Computed values

Formula  Symmetry  Method  Result
Ir7Ca4As6  Im-3m, no. 229  r²SCAN  C11 223 GPa; C12 107 GPa; C44 92.5 GPa
MgAgPO4  P-1, no. 2  r²SCAN  C24 13.5 GPa; C25 -4.1 GPa; C26 5.5 GPa; C34 18.4 GPa; C35 -2.2 GPa; C36 -0.9 GPa
indium(I) sulfide (In2S)  R-3m, no. 166  r2SCAN+rVV10  C11 51.5 GPa; C12 31.7 GPa; C13 35.8 GPa; C33 70.8 GPa; C44 25.2 GPa; C14 4.6 GPa
PtSr2Si3  Fmmm, no. 69  r²SCAN  C11 184 GPa; C12 28.1 GPa; C13 56.9 GPa; C22 107 GPa; C23 28.2 GPa; C33 184 GPa
IrNi3Si2  Pmc2_1, no. 26  r²SCAN  C44 63.4 GPa; C55 126 GPa; C66 77.5 GPa
ZrCa4N4  P-1, no. 2  r²SCAN  C45 9.4 GPa; C46 1.7 GPa; C56 -0.6 GPa
C14H22Cu3O16S2  P-1  r2SCAN+rVV10  C45 4.0 GPa; C46 1.5 GPa; C56 3.1 GPa
NiSbSe4  P2/m, no. 10  r2SCAN+rVV10  C11 116 GPa; C12 33.7 GPa; C13 20.9 GPa; C22 126 GPa; C23 17.9 GPa; C33 36.6 GPa
LaCuSi  I41md  r²SCAN  C11 136 GPa; C12 52.8 GPa; C13 63.1 GPa; C33 145 GPa; C44 42.7 GPa; C66 37.3 GPa
V2Cr3Mn3O16  P1, no. 1  r2SCAN+U  C45 0.0 GPa; C46 1.7 GPa; C56 1.0 GPa
Pb2K6O5  P-1, no. 2  r²SCAN  C11 38.3 GPa; C12 15.9 GPa; C13 17.4 GPa; C22 44.0 GPa; C23 18.5 GPa; C33 47.7 GPa
ordered Sr4.5Ca0.5Si3  I4/m, no. 87  r²SCAN  C16 -1.6 GPa
MoMg2O4  P4_122, no. 91  r2SCAN+U and HSE06  C11 278 GPa; C12 69.5 GPa; C13 113 GPa; C33 215 GPa; C44 69.0 GPa; C66 44.9 GPa
ZnBaB2O5  C2, no. 5  r²SCAN  C44 13.5 GPa; C55 28.6 GPa; C66 32.8 GPa; C15 -23.5 GPa; C25 1.5 GPa; C35 1.0 GPa
Zn2Cu8Mn  P-1, no. 2  r²SCAN  C11 236 GPa; C12 88.9 GPa; C13 101 GPa; C22 243 GPa; C23 94.6 GPa; C33 233 GPa
Ru2CaSiC  Cmcm, no. 63  r²SCAN  C44 39.4 GPa; C55 80.9 GPa; C66 72.0 GPa